First-principles data

AlPd2Ga [Cmcm] was studied in r²SCAN+SOC, where its conventional cell volume equals 229.2 Å³ and its number of formula units Z equals 4.
Co2NiAl [P4/mmm] was studied in DFT-LDA, where its volume of the unit cell (Z = 1) equals 42.41 Å³.
Y3ScCu4 [P4/mmm] was studied in r²SCAN, where its unit cell volume (8 atoms) equals 158.3 Å³ and its volume per atom equals 19.79 Å³.
Within HISS, niobium subcarbide (Nb2C) [P-3m1] is found to have a unit cell volume (Z = 1) of 41.41 Å³.
Within r²SCAN, Pb2SSe [P2/m] is found to have a unit cell volume of 336.4 Å³, a number of formula units Z of 3 and a volume per atom of 28.04 Å³.
Within r²SCAN, PdAu3Re4N8 [P63/mmc] is found to have a conventional cell volume of 369.9 Å³ and a number of formula units Z of 2.
Within r²SCAN+rVV10, SrBeI4 [P4/nbm] is found to have a cell volume of 441.5 Å³ and a number of atoms in the cell of 12.
Tl2Ag7Zn16Al7Te32 [P-42m] was studied in HSE, where its unit-cell volume (64 atoms) equals 1959 Å³ and its volume per atom equals 30.61 Å³.